First-principles data

According to r2SCAN+U, Sr₂YPuO₆ in P2₁/c has an absolute local spin moment on Pu including SOC of 2.59 μB.
At the r2SCAN+rVV10 level, TlPuS2 in P63/mmc shows an absolute local spin moment on Pu including SOC of 4.54 μB.
According to r2SCAN+U, NiIr2F9 in P321 has an absolute local spin moment on Ni including SOC of 1.75 μB and a spin contribution to the total magnetic moment with SOC of 1.98 μB per formula unit.
According to r2SCAN+U, BaCoFeCmO₆ in Cm has an absolute local spin moment on Co including SOC of 1.91 μB, an absolute local spin moment on Fe including SOC of 3.56 μB, a Cm spin moment magnitude (with SOC) of 6.40 μB and a spin contribution to the total magnetic moment with SOC of 0.80 μB per formula unit.
According to r2SCAN+U, BiFeCr₂O₈ in C2/m has an absolute local spin moment on Fe including SOC of 3.95 μB, an absolute local spin moment on Cr including SOC of 1.72 μB and a spin contribution to the total magnetic moment with SOC of 1.00 μB per formula unit.
According to r²SCAN, TlBi₂PuO₈ in C2/m has an absolute local spin moment on Pu including SOC of 1.01 μB.
At the r²SCAN level, HfZrTi in P6₃/mmc shows an absolute local spin moment on Ti including SOC of 0.42 μB.
According to r2SCAN+rVV10, Rb₄UNp₃S₈ in R3̄m has an absolute local spin moment on U including SOC of 2.35 μB and an absolute local spin moment on Np including SOC of 3.52 μB.